crystal	symmetry	functional	result
tetragonal SrMoCoP2	I-4m2	r²SCAN	energy above the convex hull 78 meV/atom; E_coh 4.55 eV per atom; Fermi-level density of states 0.64 per eV per atom; bare electronic specific heat coefficient γ 7.55 mJ/(mol K²); ρ 5.47 g/cm^3
Sr2UNpN6	C2/m	r²SCAN	energy above the convex hull 77 meV/atom; E_coh 5.39 eV per atom; Fermi-level density of states 0.47 per eV per atom; bare electronic specific heat coefficient γ 11.0 mJ/(mol K²); ρ 8.12 g/cm^3; spin-orbit-corrected formation energy per atom -1.239 eV per atom
monoclinic Pd8Bi2As	C2/m	r²SCAN	energy above the convex hull 37 meV/atom; E_coh 3.92 eV per atom; Fermi-level density of states 0.47 per eV per atom; bare electronic specific heat coefficient γ 12.1 mJ/(mol K²); ρ 11.86 g/cm^3; spin-orbit-corrected formation energy per atom -0.221 eV per atom
monoclinic Zr2V4Co3C3	C2/c	r²SCAN	energy above the convex hull 28 meV/atom; E_coh 6.09 eV per atom; Fermi-level density of states 0.42 per eV per atom; bare electronic specific heat coefficient γ 11.9 mJ/(mol K²); ρ 6.90 g/cm^3
monoclinic Y2ZrTe4	C2/m	r²SCAN+rVV10	energy above the convex hull 80 meV/atom; E_coh 4.96 eV per atom; Fermi-level density of states 0.18 per eV per atom; bare electronic specific heat coefficient γ 3.01 mJ/(mol K²); ρ 5.95 g/cm^3; spin-orbit-corrected formation energy per atom -1.422 eV per atom
BaIr4B4	P42/n	r²SCAN	energy above the convex hull 39 meV/atom; E_coh 6.59 eV per atom; Fermi-level density of states 0.48 per eV per atom; bare electronic specific heat coefficient γ 10.08 mJ/(mol K²); ρ 13.03 g/cm^3; spin-orbit-corrected formation energy per atom -0.433 eV per atom
monoclinic AuZn2Sn	Cm	r²SCAN	energy above the convex hull 138 meV/atom; E_coh 2.42 eV per atom; Fermi-level density of states 0.32 per eV per atom; bare electronic specific heat coefficient γ 3.00 mJ/(mol K²); ρ 9.39 g/cm^3; spin-orbit-corrected formation energy per atom -0.014 eV per atom
monoclinic Pd2Ag5Au4	P2/m	r²SCAN	energy above the convex hull 61 meV/atom; E_coh 3.34 eV per atom; Fermi-level density of states 0.29 per eV per atom; bare electronic specific heat coefficient γ 7.6 mJ/(mol K²); ρ 13.42 g/cm^3; spin-orbit-corrected formation energy per atom -0.049 eV per atom
cubic MgMn2Se4	Fd-3m	r²SCAN	energy above the convex hull 54 meV/atom; E_coh 3.54 eV per atom; Fermi-level density of states 0.44 per eV per atom; bare electronic specific heat coefficient γ 7.28 mJ/(mol K²); ρ 4.69 g/cm^3
rhombohedral Cs2CdU3O12	R-3m	r²SCAN	energy above the convex hull 111 meV/atom; E_coh 5.57 eV per atom; Fermi-level density of states 0.47 per eV per atom; bare electronic specific heat coefficient γ 19.8 mJ/(mol K²); ρ 6.21 g/cm^3; spin-orbit-corrected formation energy per atom -2.704 eV per atom
orthorhombic CaMg3Ga2	Immm	r²SCAN	energy above the convex hull 17 meV/atom; E_coh 2.43 eV per atom; Fermi-level density of states 0.29 per eV per atom; bare electronic specific heat coefficient γ 4.14 mJ/(mol K²); ρ 3.11 g/cm^3
Ta4W3Mo	Pmmm	r²SCAN	energy above the convex hull 12 meV/atom; E_coh 7.79 eV per atom; Fermi-level density of states 0.78 per eV per atom; bare electronic specific heat coefficient γ 14.64 mJ/(mol K²); ρ 16.98 g/cm^3; spin-orbit-corrected formation energy per atom -0.122 eV per atom
monoclinic Zr8Sn2Sb	C2/m	r²SCAN	energy above the convex hull 110 meV/atom; E_coh 5.37 eV per atom; Fermi-level density of states 0.90 per eV per atom; bare electronic specific heat coefficient γ 23.3 mJ/(mol K²); ρ 7.29 g/cm^3; spin-orbit-corrected formation energy per atom -0.407 eV per atom
tetragonal RbCoOsP2	I-4m2	r²SCAN	energy above the convex hull 0.0 meV/atom; E_coh 4.64 eV per atom; Fermi-level density of states 0.31 per eV per atom; bare electronic specific heat coefficient γ 3.70 mJ/(mol K²); ρ 6.51 g/cm^3; spin-orbit-corrected formation energy per atom -0.557 eV per atom
monoclinic NaMnSn2Cl8	P2/m	r²SCAN+U+rVV10	energy above the convex hull 104 meV/atom; Fermi-level density of states 0.28 per eV per atom; bare electronic specific heat coefficient γ 7.9 mJ/(mol K²); ρ 3.18 g/cm^3; spin-orbit-corrected formation energy per atom -1.324 eV per atom
tetragonal La6InGa	P4/mmm	r²SCAN	energy above the convex hull 41 meV/atom; E_coh 3.95 eV per atom; Fermi-level density of states 1.29 per eV per atom; bare electronic specific heat coefficient γ 24.32 mJ/(mol K²); ρ 6.72 g/cm^3